DFT results

Al2(CN2)3 (#167) / r2SCAN+rVV10 / volume of the conventional unit cell (hexagonal axes, 66 atoms) 691.0 Å³ / volume per atom 10.47 Å³
ZnCd5S2Te4 (P3m1) / DFT (r2SCAN) / volume of the conventional unit cell 368.4 Å³ / number of atoms in the cell 12